Computed values

We ran r²SCAN+SOC on Ag2CdSiS4 in I-42m and found that its cell volume V is 356.2 Å³ and its number of atoms in the cell is 16.